Calculated properties

We ran r²SCAN+rVV10 on amorphous Al77Hf14La9 oxide (remark: a learned potential made the glass) and found that its density is 4.602 g cm⁻³, its elastic modulus (E) is 141.157 GPa, its mean coordination of the cations is 5.038, its bond length averaged over all bonds is 1.951 Å and its formation energy is -3.351 eV per atom. We ran r2SCAN on Ni5Te4 (I4/m) and found that its density is 8.15 g cm⁻³, its energy relative to competing phases is 57 meV/atom, its E_coh is 3.71 eV per atom and its density of states at the Fermi energy is 0.71 per eV per atom. When amorphous Ga15Te73.1S11.9 is calculated with a learned potential, the density is 5.310 g cm⁻³, the number density n is 29.734 atoms/nm³ and the MCN is 2.655. We ran r2SCAN on Cd3PrP3 (P63/mmc) and found that its density is 5.62 g cm⁻³ and its energy relative to competing phases is -20 meV/atom. When aluminum phosphate (P21) is calculated with r2SCAN, the density is 2.20 g cm⁻³, the energy relative to competing phases is 10 meV/atom and the E_coh is 5.91 eV per atom. In the lab, AlPO4 (berlinite (α-quartz type), P3121) shows a density of 2.618 g/cm³ (298 K, X-ray diffraction). We ran r2SCAN on TiCoMo (Imma) and found that its density is 7.826 g cm⁻³, its nearest-neighbor distance averaged over all atoms is 2.610 Å, its unit-cell edge length a is 4.921 Å, its b-axis length is 4.987 Å, its c is 7.012 Å and its mean distance d_avg of the 6 nearest atoms from the Co site is 2.483 Å. We ran r2SCAN on Mn9Nb2Ta (R-3m) and found that its density is 8.35 g cm⁻³. We ran r2SCAN on ZnAgLaF6 (P42nm) and found that its density is 4.91 g cm⁻³. When Al4MnZnSe8 (P-4) is calculated with r²SCAN+rVV10, the density is 4.22 g cm⁻³, the energy relative to competing phases is 1 meV/atom and the E_coh is 3.96 eV per atom. When Ni7LuO12 (Im-3) is calculated with r2SCAN, the density is 7.12 g cm⁻³, the E_coh is 4.92 eV per atom and the density of states at the Fermi energy is 0.19 per eV per atom. When KUSe4 (C2/m) is calculated with r²SCAN+rVV10, the density is 5.73 g cm⁻³, the energy relative to competing phases is 37 meV/atom and the E_coh is 4.15 eV per atom. We ran r2SCAN on NbEuBa2O6 (C2/m) and found that its density is 6.61 g cm⁻³, its energy relative to competing phases is -44 meV/atom and its E_coh is 6.16 eV per atom. Experimentally, NbEuBa2O6 (Fm-3m) has a density of 6.75 g/cm³. When Nb3ZrC4 (R-3m) is calculated with r2SCAN, the density is 7.44 g cm⁻³, the energy relative to competing phases is 9 meV/atom, the E_coh is 7.67 eV per atom and the density of states at the Fermi energy is 0.34 per eV per atom. We ran r2SCAN on Tl2SbTe (P4/mmm) and found that its density is 8.83 g cm⁻³, its E_coh is 2.27 eV per atom and its density of states at the Fermi energy is 0.341 per eV per atom. We ran r2SCAN on Pd2Te3 (R-3) and found that its density is 8.05 g cm⁻³, its energy relative to competing phases is 21 meV/atom, its E_coh is 3.33 eV per atom and its density of states at the Fermi energy is 0.53 per eV per atom. We ran r2SCAN on SnZrY (I4/mmm) and found that its density is 6.27 g cm⁻³, its energy relative to competing phases is 27 meV/atom, its E_coh is 5.04 eV per atom and its density of states at the Fermi energy is 0.57 per eV per atom. We ran PBEsol on Ca2ZnNSb (P21/m) and found that its density is 4.385 g cm⁻³, its nearest-neighbor distance averaged over all atoms is 2.231 Å, its unit-cell edge length a is 6.852 Å, its b-axis length is 3.993 Å, its c is 8.185 Å and its conventional-cell β is 108.0 deg. When amorphous Fe72Co18B10 is calculated with r2SCAN (remark: a learned potential made the glass), the density is 7.69 g cm⁻³. When Ru2ZnCa7O12 (R32) is calculated with r2SCAN, the density is 4.468 g cm⁻³, the nearest-neighbor distance averaged over all atoms is 2.124 Å, the unit-cell edge length a is 9.318 Å, the c is 10.97 Å, the average bond length from Ca to its 6 closest atoms is 2.429 Å and the average bond length from Zn to its 6 closest atoms is 2.204 Å. We ran r2SCAN on Na3Ge3SbSi2O14 (P321) and found that its density is 4.05 g cm⁻³, its energy relative to competing phases is 26 meV/atom and its E_coh is 5.05 eV per atom. We ran r²SCAN+rVV10 on amorphous Hf0.66Si0.29Al0.05O1.975 (remark: a learned potential made the glass) and found that its density is 7.044 g cm⁻³, its elastic modulus (E) is 122.815 GPa, its mean coordination of the cations is 5.550, its bond length averaged over all bonds is 1.991 Å and its formation energy is -3.454 eV per atom. When Ba3GeO5 (I4/mcm) is calculated with r²SCAN+rVV10, the density is 6.12 g cm⁻³, the energy relative to competing phases is -16 meV/atom and the E_coh is 5.59 eV per atom. In experiments on Ba3GeO5 (tetragonal), the density is 5.79 g/cm³. We ran r²SCAN+U on MnMg4O5 (P2/c) and found that its density is 4.00 g cm⁻³. We ran r2SCAN on Sn2Cu (Fm-3m) and found that its density is 7.529 g cm⁻³, its nearest-neighbor distance averaged over all atoms is 2.783 Å, its unit-cell edge length a is 6.427 Å and its mean distance d_avg of the 8 nearest atoms from the Cu site is 2.783 Å. We ran r²SCAN+U on W3AlO8 (P-1) and found that its density is 9.15 g cm⁻³. We ran r2SCAN on W6Ti7O30 (P3) and found that its density is 6.01 g cm⁻³, its energy relative to competing phases is 74 meV/atom, its E_coh is 6.58 eV per atom and its density of states at the Fermi energy is 0.22 per eV per atom. When Al4PtIrNi8Ti2 (Pmmm) is calculated with r2SCAN, the density is 8.98 g cm⁻³, the energy relative to competing phases is 106 meV/atom, the E_coh is 5.18 eV per atom and the density of states at the Fermi energy is 0.28 per eV per atom. When ScGeAsO6 (P312) is calculated with r²SCAN+rVV10, the density is 5.22 g cm⁻³, the energy relative to competing phases is 15 meV/atom and the E_coh is 5.47 eV per atom. When Al2Co3Pt3 (Pmmm) is calculated with r2SCAN, the density is 12.74 g cm⁻³, the nearest-neighbor distance averaged over all atoms is 2.553 Å, the unit-cell edge length a is 3.757 Å, the b-axis length is 4.032 Å, the c is 7.023 Å and the mean distance d_avg of the 12 nearest atoms from the Co site is 2.659 Å. When ordered Ga0.25Al0.75As (P-43m) is calculated with r2SCAN, the density is 4.09 g cm⁻³, the energy relative to competing phases is 3 meV/atom and the E_coh is 3.72 eV per atom. When Ti3Pt (Pm-3n) is calculated with OFR2, the density is 9.02 g cm⁻³ and the density of states at the Fermi energy is 1.21 per eV per atom. When amorphous (In2O3)0.805(SnO2)0.165(ZnO)0.031 is calculated with r²SCAN+rVV10 (remark: a learned potential made the glass), the density is 6.89 g cm⁻³.